Simulation summary

LaIrGa4 (Cmcm), 193Ir Mössbauer spectrum / r²SCAN / isomeric shift of iridium referred to Ir metal: 0.43 mm/s
Ti2IrPdCu2Ga2 (P-4m2), 193Ir Mössbauer effect / r²SCAN / isomeric shift of iridium referred to Ir metal: 1.06 mm/s
HfFe4Ir intermetallic (F-43m), 193Ir Mössbauer effect / r²SCAN / isomeric shift of iridium referred to Ir metal: 0.35 mm/s / Mössbauer quadrupole splitting of iridium: 0.00 mm/s
Y2IrAu3Al4 intermetallic (P-4m2), 193Ir Mössbauer effect / r²SCAN / isomeric shift of iridium referred to Ir metal: 0.17 mm/s